DFT results

Formula, Space group, Theory, Result
CaCoF5, C2/m, r²SCAN+U, magnetic transition temperature (MFA) 272 K; θCW -285 K; energy span of the magnon dispersion 35 meV; maximum spin wave speed c_max 20 km s⁻¹
ReFe4, I4/mmm, PBEsol, lowest optical phonon frequency at Γ (imaginary shown as negative) 143.0 cm^-1
Ti5Nb2Pd, I4/mmm, r2SCAN, modulus of the palladium nuclear quadrupole coupling e²Qq/h 13.8 MHz; Pd NQR frequency ν_NQR (highest line) 4.15 MHz
Rb2AsP2, Fmmm, r²SCAN+rVV10, electron band mass 0.82 mₑ